{"formula": "Na4PbCe3S8", "sg": "R-3m", "xc": "DFT (r2SCAN)", "Fermi-level density of states [per eV per atom]": 0.93}
{"formula": "Ra4RhI4", "sg": "C2/m", "xc": "r²SCAN+rVV10", "Fermi-level density of states [per eV per atom]": 0.27}
{"formula": "Mg2Rh5GaB2", "sg": "P4/mbm", "xc": "DFT (r2SCAN)", "Fermi-level density of states [per eV per atom]": 0.25}
{"formula": "CaNiAl9", "sg": "P6_3/mmc", "xc": "DFT (r2SCAN)", "Fermi-level density of states [per eV per atom]": 0.29}
{"formula": "MgMnPtO6", "sg": "P-31c", "xc": "DFT (r2SCAN)", "Fermi-level density of states [per eV per atom]": 0.40}
{"formula": "Zr3InN", "sg": "C2/m", "xc": "DFT (r2SCAN)", "Fermi-level density of states [per eV per atom]": 0.38}
{"formula": "VPdAu2", "sg": "P2_1/m", "xc": "DFT (r2SCAN)", "Fermi-level density of states [per eV per atom]": 0.50}
{"formula": "LiSbPo2", "sg": "C2/c", "xc": "r²SCAN+rVV10", "Fermi-level density of states [per eV per atom]": 0.12}
{"formula": "WNiIr", "sg": "Imm2", "xc": "DFT (r2SCAN)", "Fermi-level density of states [per eV per atom]": 0.62}
{"formula": "YIrGa3", "sg": "P2_1/m", "xc": "DFT (r2SCAN)", "Fermi-level density of states [per eV per atom]": 0.40}
{"formula": "La3ZnSn3", "sg": "C2/m", "xc": "DFT (r2SCAN)", "Fermi-level density of states [per eV per atom]": 0.61}
{"formula": "Fe2Pd3Pt", "sg": "Cmcm", "xc": "DFT (r2SCAN)", "Fermi-level density of states [per eV per atom]": 0.49}